α-cristobalite GeO2 (P41212) / DFT (PBEsol) / unit cell volume: 178.2 Å³ / number of atoms in the cell: 12
RhPdGa (Pnma, no. 62) / r2SCAN meta-GGA / cell volume: 169.6 Å³ / number of formula units Z: 4
IrAl₂ (Fm-3m, no. 225) / r2SCAN meta-GGA / unit cell volume: 200.4 Å³ / number of atoms in the cell: 12
SrCaSc₂O₅ (P2₁/m, no. 11) / r2SCAN meta-GGA / volume of the unit cell: 464.4 Å³ / number of atoms in the cell: 36 / volume per atom: 12.90 Å³
RbScGeBr3Cl3 (P1) / r2SCAN+D3(BJ) / volume of the conventional unit cell: 294.2 Å³ / number of atoms in the cell: 9
Co3AlNi4 (P2/m) / DFT (PBEsol) / unit-cell volume: 85.31 Å³ / number of atoms in the cell: 8
InAl₃N₂As₂ (P3m1, no. 156) / rev-vdW-DF2 / unit-cell volume: 142.5 Å³ / number of atoms in the cell: 8
K2BaGeO4 (I-4) / PET-OMat-S (machine-learned potential) / unit cell volume (Z = 2): 336.7 Å³
Mg2MnPd5 (Pbam) / r2SCAN meta-GGA / cell volume (16 atoms): 243.7 Å³
Ca2Cu2In (Immm) / r2SCAN+SOC / unit-cell volume (10 atoms): 222.6 Å³
Nb₂InSn₃ (Fdd2, no. 43) / DFT (PBEsol) / unit cell volume: 1066 Å³ / number of formula units Z: 8 / volume per atom: 22.22 Å³
B2 AuZn (Pm-3m, no. 221) / optB86b-vdW / cell volume V (Z = 1): 31.55 Å³
sodium arsenide (P6₃/mmc, no. 194) / DFT (PBE) / volume of the unit cell (Z = 2): 203.2 Å³ / volume per atom: 25.40 Å³
Sc₃Fe₄Ge₄ (Immm, no. 71) / r2SCAN meta-GGA / unit cell volume: 349.6 Å³ / number of formula units Z: 2
In₂ScAlO₆ (C2/m, no. 12) / CAM-B3LYP / unit-cell volume (Z = 2): 220.3 Å³
LaBiAl₂O₆ (P4₂/mcm, no. 132) / r2SCAN meta-GGA / volume of the unit cell: 216.2 Å³ / number of atoms in the cell: 20
Y₂NiCuC (P4/mmm, no. 123) / r2SCAN meta-GGA / cell volume: 88.27 Å³ / number of atoms in the cell: 5
Au₈Ag₃ (C2/m, no. 12) / HSE06 hybrid DFT / volume of the conventional unit cell: 386.6 Å³ / number of atoms in the cell: 22
Cs3OH(OH)2·2H2O (Amm2) / r2SCAN meta-GGA / volume of the conventional unit cell (Z = 2): 399.0 Å³
CaPb₄Te₅ (R-3m, no. 166) / r2SCAN+rVV10 / unit cell volume (hexagonal axes): 1020 Å³ / number of atoms in the cell: 30
chromium(II) diphosphate (P2₁/c, no. 14) / DFT (PBEsol) / volume of the conventional unit cell (22 atoms): 253.7 Å³
B2 PdIn / MACE-MPA-0 (machine-learned potential) / conventional cell volume: 35.67 Å³ / number of atoms in the cell: 2
MnSnWO6 (P-31c) / r2SCAN+U / volume of the unit cell (Z = 2): 218.0 Å³
Mg2CoH5 (P4/nmm) / DFT (PBE) / unit cell volume: 130.2 Å³ / number of atoms in the cell: 16
K4AgAuBi2 (C2/m) / SevenNet-0 (machine-learned potential) / unit-cell volume: 576.5 Å³ / number of formula units Z: 2
VNi₃ (R-3m, no. 166) / DFT (PBEsol) / unit-cell volume (hexagonal axes, 36 atoms): 388.4 Å³
Ga₅P₃As₂ (R3m, no. 160) / GFN1-xTB (tight binding) / unit cell volume (hexagonal axes): 691.5 Å³ / number of formula units Z: 3
LuRuCdH₆ (F-43m, no. 216) / r2SCAN meta-GGA / cell volume V (36 atoms): 324.0 Å³
rutile-type chromium dioxide / r2SCAN+U / unit-cell volume (Z = 2): 56.88 Å³
ordered ScSe₀.₅S₀.₅ (R3m, no. 160) / r2SCAN+rVV10 / volume of the conventional unit cell (hexagonal axes, 12 atoms): 225.8 Å³
Ga₄BAs₃Sb₂ (R3m, no. 160) / MACE-MPA-0 (machine-learned potential) / cell volume (hexagonal axes): 711.7 Å³ / number of formula units Z: 3 / volume per atom: 23.72 Å³
Pd₂CuGa (P4/mmm, no. 123) / r2SCAN+rVV10 / unit cell volume (4 atoms): 54.30 Å³